Computed values

| Compound | Space group | Case | Theory | Result |
|---|---|---|---|---|
| MnCoBi2O6 | C2/c, monoclinic | - | r²SCAN+U | hole effective mass at 5° from the c* axis 2.4 mₑ; hole effective mass mh* at 5° from [100] 3.9 mₑ; mh* along b 5.8 mₑ |
| CdI2-type VI2 | P-3m1, trigonal | under uniaxial strain of +3% in the [1-100] direction | HSE06+D3 | average Poisson strain -0.754 % |